First-principles data

ordered CaCuCrTe0.5S2.5 [Pm, monoclinic] was studied in DFT (r2SCAN), where its mean distance from the Ca site to its first shell of neighbours equals 3.116 Å.